DFT results

Crystal; Symmetry; Functional; Cell volume [Å³]; Number of atoms in the cell; Volume per atom [Å³]
tetragonal niobium arsenide; I4₁md; PET-OMAD-S (machine-learned potential); 137.6; 8; 17.20